First-principles data

La2NiMnO6 (lanthanum nickel manganite) [#51] by DFT (r2SCAN) => total magnetic moment 0.00 μB per formula unit
Rb3NaGe4 [#9] by DFT (r2SCAN) => total magnetic moment 0.00 μB per formula unit